Calculated properties

Calculations on the (211) surface of La3Te4 (I-43d) (slab: large) with r2SCAN yield a r²SCAN adsorption energy of OH of -2.33 eV.